Within DFT-r2SCAN, CdRh2Zn (Fm-3m) is found to have a D$_{calc}$ of 10.72 g/cm^3, a mean nearest-neighbour (NN) spacing of 2.683 Å, a lattice parameter a of 6.195 Å and a mean distance between the zinc site and the 8 closest atoms of 2.683 Å. orthorhombic Li$_{2}$MgS$_{3}$Yb (Pnma) was studied in DFT-r2SCAN, where its D$_{calc}$ equals 3.73 g/cm^3, its signed distance to the hull of all other phases (positive above) equals 54 meV/atom and its cohesive energy E$_{c}$ equals 4.03 eV atom⁻¹.